DFT results

We ran rev-vdW-DF2 on Zr3S5Te [R3] and found that its cell volume (hexagonal axes) is 654.1 Å³ and its number of formula units Z is 3.